Simulation summary

## tetragonal SrMnP₂ (space group I4/mmm), pressurized to 1.5 GPa
WC results
magnetic moment per atom: 0.00 μ_B/atom

## monoclinic Y₄MnFe₃O₁₂ (space group Pc)
r2SCAN results
largest altermagnetic band splitting: 0.11 eV
average altermagnetic spin splitting: 0.012 eV
altermagnetic (AM) stabilisation energy ΔE = min(E_non-AM) − min(EAM): 0.0 meV per magnetic atom

## (011)-oriented orthorhombic Sr₂VO₄Cl surface (space group Pbcm), O-terminated, with Cl beneath, from the bulk band edges
HSE06 results
surface ionization potential (IP): 7.61 eV

## tetragonal Ba₄SnTe₅ (space group I4)
r2SCAN+rVV10 and r2SCAN results
elastic constant C16: -12.6 GPa